According to r2SCAN+rVV10, (Al2O3)0.37(SiO2)0.63 glass (remark: a learned potential made the glass) has a harmonic heat capacity (500 K) of 0.993 J/(g K) and a harmonic heat capacity (600 K) of 1.05 J/(g K). At the DFT (r2SCAN) level, non-crystalline Fe67Hf13B20 (at.%) (remark: a learned potential made the glass) shows a harmonic heat capacity (500 K) of 0.375 J/(g K) and a harmonic heat capacity (600 K) of 0.382 J/(g K). At the r2SCAN+rVV10 level, Sb22Te32Se24S22 glass (at.%) (remark: a learned potential made the glass) shows a harmonic heat capacity (500 K) of 0.262 J/(g K) and a harmonic heat capacity (600 K) of 0.263 J/(g K). According to r2SCAN+rVV10, (ZrO2)0.637(TiO2)0.246(Y2O3)0.117 glass (remark: a learned potential made the glass) has a harmonic heat capacity (500 K) of 0.579 J/(g K) and a harmonic heat capacity (600 K) of 0.598 J/(g K). At the r2SCAN+rVV10 level, amorphous As45Te55 (remark: a learned potential made the glass) shows a harmonic heat capacity (500 K) of 0.237 J/(g K) and a harmonic heat capacity (600 K) of 0.238 J/(g K). According to DFT (r2SCAN), W50Si11N39 glass (at.%) (remark: a learned potential made the glass) has a harmonic heat capacity (100 K) of 0.0998 J/(g K), a harmonic heat capacity (150 K) of 0.135 J/(g K), a harmonic heat capacity (200 K) of 0.161 J/(g K), a harmonic heat capacity (250 K) of 0.181 J/(g K), a harmonic heat capacity (300 K) of 0.195 J/(g K) and a harmonic heat capacity (400 K) of 0.214 J/(g K). According to r2SCAN+rVV10, ZnO–SnO2–In2O3 glass (68.1 mol% ZnO, 23.8 mol% SnO2, 8.1 mol% In2O3) (remark: a learned potential made the glass) has a harmonic heat capacity (100 K) of 0.199 J/(g K), a harmonic heat capacity (150 K) of 0.286 J/(g K), a harmonic heat capacity (200 K) of 0.351 J/(g K), a harmonic heat capacity (250 K) of 0.398 J/(g K), a harmonic heat capacity (300 K) of 0.432 J/(g K) and a harmonic heat capacity (400 K) of 0.473 J/(g K). At the DFT (r2SCAN) level, amorphous Zr75Mo25 (remark: a learned potential made the glass) shows a harmonic heat capacity (500 K) of 0.266 J/(g K) and a harmonic heat capacity (600 K) of 0.267 J/(g K). At the r2SCAN+rVV10 level, Ge29Sb18S53 glass (at.%) (remark: a learned potential made the glass) shows a harmonic heat capacity (100 K) of 0.244 J/(g K), a harmonic heat capacity (150 K) of 0.309 J/(g K), a harmonic heat capacity (200 K) of 0.346 J/(g K), a harmonic heat capacity (250 K) of 0.367 J/(g K), a harmonic heat capacity (300 K) of 0.381 J/(g K) and a harmonic heat capacity (400 K) of 0.395 J/(g K). At the r2SCAN+rVV10 level, Si62B18H15C5 glass (ρ = 2.402 g/cm³) (remark: a learned potential made the glass) shows a harmonic heat capacity (100 K) of 0.296 J/(g K), a harmonic heat capacity (150 K) of 0.475 J/(g K), a harmonic heat capacity (200 K) of 0.622 J/(g K), a harmonic heat capacity (250 K) of 0.735 J/(g K), a harmonic heat capacity (300 K) of 0.821 J/(g K) and a harmonic heat capacity (400 K) of 0.938 J/(g K). According to r2SCAN+rVV10, amorphous Zr51Ba28Ti21 oxide (remark: a learned potential made the glass) has a harmonic heat capacity (100 K) of 0.189 J/(g K), a harmonic heat capacity (150 K) of 0.279 J/(g K), a harmonic heat capacity (200 K) of 0.347 J/(g K), a harmonic heat capacity (250 K) of 0.396 J/(g K), a harmonic heat capacity (300 K) of 0.432 J/(g K) and a harmonic heat capacity (400 K) of 0.476 J/(g K). At the r2SCAN+rVV10 level, (SiO2)0.783(BaO)0.159(B2O3)0.058 glass (remark: a learned potential made the glass) shows a harmonic heat capacity (500 K) of 0.774 J/(g K) and a harmonic heat capacity (600 K) of 0.824 J/(g K). According to DFT (r2SCAN), amorphous Zr76Cu24 (remark: a learned potential made the glass) has a harmonic heat capacity (500 K) of 0.291 J/(g K) and a harmonic heat capacity (600 K) of 0.292 J/(g K). At the r2SCAN+rVV10 level, amorphous Hf31Y29Zr26Al14 oxide (remark: a learned potential made the glass) shows a harmonic heat capacity (100 K) of 0.154 J/(g K), a harmonic heat capacity (150 K) of 0.237 J/(g K), a harmonic heat capacity (200 K) of 0.301 J/(g K), a harmonic heat capacity (250 K) of 0.349 J/(g K), a harmonic heat capacity (300 K) of 0.384 J/(g K) and a harmonic heat capacity (400 K) of 0.428 J/(g K). At the r2SCAN+rVV10 level, Ge5Te32Se63 glass (at.%) (remark: a learned potential made the glass) shows a harmonic heat capacity (100 K) of 0.203 J/(g K), a harmonic heat capacity (150 K) of 0.231 J/(g K), a harmonic heat capacity (200 K) of 0.244 J/(g K), a harmonic heat capacity (250 K) of 0.251 J/(g K), a harmonic heat capacity (300 K) of 0.255 J/(g K) and a harmonic heat capacity (400 K) of 0.259 J/(g K). At the r2SCAN+rVV10 level, amorphous Hf53Lu47 oxide (remark: a learned potential made the glass) shows a harmonic heat capacity (500 K) of 0.304 J/(g K) and a harmonic heat capacity (600 K) of 0.313 J/(g K). At the r2SCAN+rVV10 level, (Ta2O5)0.83(Bi2O3)0.17 glass (remark: a learned potential made the glass) shows a harmonic heat capacity (500 K) of 0.330 J/(g K) and a harmonic heat capacity (600 K) of 0.342 J/(g K). At the r2SCAN+rVV10 level, amorphous Si69Y31 oxynitride with 50% N (remark: a learned potential made the glass) shows a harmonic heat capacity (100 K) of 0.196 J/(g K), a harmonic heat capacity (150 K) of 0.313 J/(g K), a harmonic heat capacity (200 K) of 0.413 J/(g K), a harmonic heat capacity (250 K) of 0.496 J/(g K), a harmonic heat capacity (300 K) of 0.563 J/(g K) and a harmonic heat capacity (400 K) of 0.663 J/(g K). At the r2SCAN+rVV10 level, (SiO2)0.87(P2O5)0.13 glass (remark: a learned potential made the glass) shows a harmonic heat capacity (100 K) of 0.264 J/(g K), a harmonic heat capacity (150 K) of 0.411 J/(g K), a harmonic heat capacity (200 K) of 0.537 J/(g K), a harmonic heat capacity (250 K) of 0.642 J/(g K), a harmonic heat capacity (300 K) of 0.731 J/(g K) and a harmonic heat capacity (400 K) of 0.868 J/(g K). According to r2SCAN+rVV10, Ge26Si7Te67 glass (at.%) (remark: a learned potential made the glass) has a harmonic heat capacity (100 K) of 0.178 J/(g K), a harmonic heat capacity (150 K) of 0.203 J/(g K), a harmonic heat capacity (200 K) of 0.215 J/(g K), a harmonic heat capacity (250 K) of 0.221 J/(g K), a harmonic heat capacity (300 K) of 0.225 J/(g K) and a harmonic heat capacity (400 K) of 0.229 J/(g K). At the r2SCAN+rVV10 level, (ZrO2)0.523(TiO2)0.314(Ta2O5)0.122(Lu2O3)0.041 glass (remark: a learned potential made the glass) shows a harmonic heat capacity (500 K) of 0.494 J/(g K) and a harmonic heat capacity (600 K) of 0.512 J/(g K). At the r2SCAN+rVV10 level, (SiO2)0.942(P2O5)0.058 glass (remark: a learned potential made the glass) shows a harmonic heat capacity (100 K) of 0.260 J/(g K), a harmonic heat capacity (150 K) of 0.409 J/(g K), a harmonic heat capacity (200 K) of 0.535 J/(g K), a harmonic heat capacity (250 K) of 0.641 J/(g K), a harmonic heat capacity (300 K) of 0.731 J/(g K) and a harmonic heat capacity (400 K) of 0.870 J/(g K). According to r2SCAN+rVV10, (Al2O3)0.405(HfO2)0.413(Y2O3)0.183 glass (remark: a learned potential made the glass) has a harmonic heat capacity (500 K) of 0.534 J/(g K) and a harmonic heat capacity (600 K) of 0.556 J/(g K). According to r2SCAN+rVV10, In11Ge33Te56 glass (at.%) (remark: a learned potential made the glass) has a harmonic heat capacity (500 K) of 0.228 J/(g K) and a harmonic heat capacity (600 K) of 0.229 J/(g K).